r2SCAN with independent particles and HSE06's gap, at long wavelengths run on CuGa3P2Se2 (P-4m2, no. 115) finished: long-wavelength birefringence in the independent-particle approximation = 0.075, independent-particle refractive index in the long-wavelength limit = 2.88
r2SCAN with independent particles and HSE06's gap, at long wavelengths run on YZr3Pt4Sn3Sb (P-43m, no. 215) finished: long-wavelength birefringence in the independent-particle approximation = 0.000, independent-particle refractive index in the long-wavelength limit = 3.89
r2SCAN+U+rVV10 with independent particles and r2SCAN+U+rVV10's gap, at long wavelengths run on Li2MoBr6 (R-3, no. 148) finished: long-wavelength birefringence in the independent-particle approximation = 0.081, independent-particle refractive index in the long-wavelength limit = 2.41
r2SCAN+rVV10 with independent particles and HSE06's gap, at long wavelengths run on chalcopyrite copper thiogallate finished: long-wavelength birefringence in the independent-particle approximation = 0.015, independent-particle refractive index in the long-wavelength limit = 2.58 [experiment: size of the birefringence = 0.0057 (ne < no), refractive index = 2.67 (chalcopyrite)]
an independent-particle absorption spectrum (r2SCAN+rVV10, shifted to HSE06's gap) run on Tl3TaTe4 (I-43m, no. 217) finished: long-wavelength birefringence in the independent-particle approximation = 0.000, variation of the optical absorption onset with polarisation = 0.00 eV, independent-particle refractive index in the long-wavelength limit = 3.09, ion-clamped dielectric constant within the independent-particle approximation (IPA) = 9.55, theoretical maximum solar cell efficiency for a film 50 nm thick = 11.2 %, calculated blueshift of the optical absorption onset from the electronic band gap = 0.24 eV
r2SCAN+rVV10 with independent particles and HSE06's gap, at long wavelengths run on CsAs2Te4 (P-1, no. 2) finished: long-wavelength birefringence in the independent-particle approximation = 0.825, independent-particle refractive index in the long-wavelength limit = 3.46
r2SCAN with independent particles and HSE06's gap, at long wavelengths run on AgZn2InTe4 (I-42m, no. 121) finished: long-wavelength birefringence in the independent-particle approximation = 0.005, independent-particle refractive index in the long-wavelength limit = 2.84